compound & space group & method & result \\
\hline
LaYSiSe & R3m & DFT (PBEsol) & volume of the conventional unit cell (hexagonal axes) 312.3 Å³; number of atoms in the cell 12 \\
WRuO4 (tungsten ruthenium oxide) & P-421m & PET-OMat-S (machine-learned potential) & volume of the conventional unit cell 135.8 Å³; number of atoms in the cell 12; volume per atom 11.31 Å³ \\
CuPt-ordered InGaP2 & R3m & DFT (PBE) & volume of the conventional unit cell (hexagonal axes) 283.5 Å³; number of formula units Z 3; volume per atom 23.62 Å³ \\
CsMo3Se3 & P63/m & r2SCAN+rVV10 & volume of the conventional unit cell 355.2 Å³; number of formula units Z 2 \\
Cd7ZnS7Se & R3m & r2SCAN meta-GGA & volume of the conventional unit cell (hexagonal axes) 1205 Å³; number of atoms in the cell 48 \\
AgSbSe & Pnma & DFT (PBEsol) & volume of the conventional unit cell (Z = 4) 341.5 Å³ \\
Ti-Ni compound Ti7Ni & Im-3m & DFT (PBEsol) & volume of the conventional unit cell 247.9 Å³; number of formula units Z 2 \\
InAl7P8 (indium aluminum phosphide) & R3m & PBE+D3 & volume of the conventional unit cell (hexagonal axes) 1029 Å³; number of atoms in the cell 48 \\
NiSe & R-3m & DFT-LDA & volume of the conventional unit cell (hexagonal axes, 12 atoms) 200.6 Å³; volume per atom 16.71 Å³ \\
LiDyS2 & R-3m & DFT (PBE) & volume of the conventional unit cell (hexagonal axes) 245.2 Å³; number of atoms in the cell 12 \\
Ca-In-Ga compound Ca3In2Ga2 & C2/m & r2SCAN meta-GGA & volume of the conventional unit cell 380.0 Å³; number of formula units Z 2; volume per atom 27.14 Å³ \\
CaHgP (calcium mercury phosphide) & P-62m & PET-OMAD-S (machine-learned potential) & volume of the conventional unit cell (Z = 3) 194.6 Å³ \\
Hf-Fe-Co compound Hf5Fe4Co & P4/mmm & r2SCAN meta-GGA & volume of the conventional unit cell 155.1 Å³; number of atoms in the cell 10; volume per atom 15.51 Å³ \\
TaCu3Po4 & Fmm2 & r2SCAN meta-GGA & volume of the conventional unit cell (Z = 4) 913.0 Å³; volume per atom 28.53 Å³ \\
Ta-Nb-Rh compound TaNb12Rh3 & Pmmm & r2SCAN meta-GGA & volume of the conventional unit cell (16 atoms) 278.1 Å³ \\
Cu2CdSnSe3S & Cm & r2SCAN meta-GGA & volume of the conventional unit cell (Z = 2) 378.7 Å³ \\